Calculated properties

* MgPtGa5 in P4/mmm: DFT (r2SCAN) unit-cell volume 123.1 Å³, number of formula units Z 1, volume per atom 17.58 Å³